DFT-r2SCAN predicts that K3RuO5 (P3121) has a net moment of 0.04 μB per atom. WC gives Mn2 Sc1 Si2 (I4/mmm) a net moment of 0.67 μB per atom. DFT-PBEsol predicts that Al1 Fe1 Ir1 Ni1 (Pmmm) has a net moment of 0.88 μB per atom. r2SCAN+rVV10 gives As1 Hg1 In1 Se1 (R3m) a net moment of 0.00 μB per atom. PBEsol+U predicts that stannite Ag2CoSnS4 (+1.6% (100) biaxial strain) has a net moment of 0.00 μB per atom. DFT-r2SCAN gives Ti2TaSn (Cmcm) a net moment of 0.00 μB per atom. r2SCAN+rVV10 predicts that Cs2 Se6 U2 Zr1 (C2/m) has a net moment of 0.55 μB per atom. DFT-PBEsol predicts that Mn3 Si2 Te6 (P-31c) (at a pressure of 3 GPa) (remark: not the ground state) has a net moment of 0.94 μB per atom. DFT-r2SCAN predicts that Ba1 La1 O6 Sc1 Zr1 (R3) has a net moment of 0.00 μB per atom. mBEEF predicts that Fe3 Ni1 Pd2 Pt2 (I4mm) (superlattice, 1/1 stacking) has a net moment of 1.48 μB per atom. r2SCAN+rVV10 gives GaGe2Bi (I-42d) a net moment of 0.00 μB per atom. DFT-r2SCAN gives Pd8 Pt2 Zn1 (C2/m) a net moment of 0.11 μB per atom. r2SCAN+rVV10 predicts that Pb1 Se3 Tl4 (I4/mcm) has a net moment of 0.00 μB per atom. r2SCAN+rVV10 gives Y2Mg3P4 (P-6m2) a net moment of 0.00 μB per atom. DFT-r2SCAN gives Sr2Ir3Zn2 (C2/m) a net moment of 0.00 μB per atom. DFT-r2SCAN predicts that TmPd5As (P4/mmm) (remark: 4f moments left out) has a net moment of 0.00 μB per atom. r2SCAN+U gives F4 Ga1 V1 (C2/c) a net moment of 0.33 μB per atom. DFT-r2SCAN gives Co1 Mn1 Si1 (P-62m) a net moment of 1.29 μB per atom. DFT-HSE06 predicts that Cu8 Ga2 Gd1 Sc1 (P-4m2) has a net moment of 0.58 μB per atom. optB86b-vdW+SOC gives Al1 Fe1 La2 O6 (I4/m) (remark: not the ground state) a net moment of 0.26 μB per atom. DFT-HSE06 gives Ba2 In2 O5 (Ima2) a net moment of 0.00 μB per atom. DFT-r2SCAN predicts that ordered Ta0.8Nb0.2Re (Pm) has a net moment of 0.00 μB per atom. DFT-HSE06 gives Fe2 In1 Mo1 N1 (P4/mmm) (remark: doubtful) a net moment of 0.88 μB per atom. r2SCAN+rVV10 gives Sb3 Sc4 Se1 (R-3m) a net moment of 0.00 μB per atom.